Calculated properties

* Au2ZnAl (#99): r2SCAN E above hull 11 meV atom⁻¹, cohesive energy 3.29 eV/atom, density of states at the Fermi level 0.24 per eV per atom, γ_band 2.28 mJ/(mol K²), ρ 12.31 g cm⁻³, DFT+SOC formation energy -0.326 eV/atom
* Zr5Mo (#123): r2SCAN E above hull 96 meV atom⁻¹, cohesive energy 5.62 eV/atom, density of states at the Fermi level 1.50 per eV per atom, γ_band 21.18 mJ/(mol K²), ρ 7.01 g cm⁻³
* Y2Sc2BiP (I4mm): r2SCAN E above hull 79 meV atom⁻¹, cohesive energy 4.60 eV/atom, density of states at the Fermi level 0.58 per eV per atom, γ_band 8.22 mJ/(mol K²), ρ 5.85 g cm⁻³, DFT+SOC formation energy -0.927 eV/atom
* La3CoGa3Ge2 (P-62m): r2SCAN E above hull 105 meV atom⁻¹, cohesive energy 4.32 eV/atom, density of states at the Fermi level 0.38 per eV per atom, γ_band 8.19 mJ/(mol K²), ρ 6.92 g cm⁻³
* Y12Ni5Zn (Immm): r2SCAN E above hull 14 meV atom⁻¹, cohesive energy 4.37 eV/atom, density of states at the Fermi level 0.95 per eV per atom, γ_band 40.5 mJ/(mol K²), ρ 5.40 g cm⁻³
* Ba2Au3Al5 (Ibam): r2SCAN E above hull 34 meV atom⁻¹, cohesive energy 3.79 eV/atom, density of states at the Fermi level 0.49 per eV per atom, γ_band 11.6 mJ/(mol K²), ρ 7.27 g cm⁻³, DFT+SOC formation energy -0.585 eV/atom
* MgIr3Al2 (#123): r2SCAN E above hull 5 meV atom⁻¹, cohesive energy 5.93 eV/atom, density of states at the Fermi level 0.17 per eV per atom, γ_band 2.34 mJ/(mol K²), ρ 13.14 g cm⁻³, DFT+SOC formation energy -0.864 eV/atom
* ZrTiCo2 (Fm-3m): r2SCAN E above hull 40 meV atom⁻¹, cohesive energy 5.28 eV/atom, density of states at the Fermi level 0.54 per eV per atom, γ_band 5.08 mJ/(mol K²), ρ 7.11 g cm⁻³
* Pt5Al2Ge (#55): r2SCAN E above hull 95 meV atom⁻¹, cohesive energy 5.63 eV/atom, density of states at the Fermi level 0.40 per eV per atom, γ_band 7.52 mJ/(mol K²), ρ 15.4 g cm⁻³, DFT+SOC formation energy -0.662 eV/atom
* Cu9Ga2Al (#123): r2SCAN E above hull 9 meV atom⁻¹, cohesive energy 3.82 eV/atom, density of states at the Fermi level 0.29 per eV per atom, γ_band 8.3 mJ/(mol K²), ρ 8.44 g cm⁻³
* HfGeAs (#129): r2SCAN E above hull 54 meV atom⁻¹, cohesive energy 5.08 eV/atom, density of states at the Fermi level 0.31 per eV per atom, γ_band 2.19 mJ/(mol K²), ρ 9.78 g cm⁻³, DFT+SOC formation energy -0.714 eV/atom
* La2PdSn8 (P4/mmm): r2SCAN E above hull 98 meV atom⁻¹, cohesive energy 3.91 eV/atom, density of states at the Fermi level 0.57 per eV per atom, γ_band 14.7 mJ/(mol K²), ρ 7.62 g cm⁻³, DFT+SOC formation energy -0.446 eV/atom
* La3RhAuO (#11): r2SCAN E above hull 48 meV atom⁻¹, cohesive energy 5.48 eV/atom, density of states at the Fermi level 0.55 per eV per atom, γ_band 7.74 mJ/(mol K²), ρ 7.50 g cm⁻³, DFT+SOC formation energy -1.561 eV/atom
* Y3RuBi (#11): r²SCAN+rVV10 E above hull 88 meV atom⁻¹, cohesive energy 5.02 eV/atom, density of states at the Fermi level 0.56 per eV per atom, γ_band 6.65 mJ/(mol K²), ρ 7.07 g cm⁻³, DFT+SOC formation energy -0.557 eV/atom
* Y8P4Se3S (#166): r2SCAN E above hull 4 meV atom⁻¹, cohesive energy 5.63 eV/atom, density of states at the Fermi level 0.35 per eV per atom, γ_band 13.3 mJ/(mol K²), ρ 4.95 g cm⁻³
* RhPt3B (#71): r2SCAN E above hull 97 meV atom⁻¹, cohesive energy 5.86 eV/atom, density of states at the Fermi level 0.90 per eV per atom, γ_band 10.55 mJ/(mol K²), ρ 16.91 g cm⁻³, DFT+SOC formation energy -0.112 eV/atom